Computed values

Calculations on MgNb$_{2}$O$_{6}$(010) [Pbcn]/Al$_{2}$O$_{3}$(01$\bar{1}$2) [R$\bar{3}$c] with r2SCAN+rVV10 yield an interfacial work of separation of 2.38 J m-2, a closest atomic contact across the interface of 1.86 Å and a dipole potential step across the interface of -0.24 eV. Calculations on trigonal potassium yttrium fluoride (KYF$_{4}$) in No. 144 with r²SCAN yield a shear modulus G of 26.3 GPa, a Young's modulus of elasticity of 68.0 GPa, a Poisson's ratio σ of 0.29, a mass per unit volume of 3.50 g/cc, a bulk modulus of 54.9 GPa and an A^U of 0.22. When KYF4 (phase not stated) is measured, the density is 3.6 g/cm³.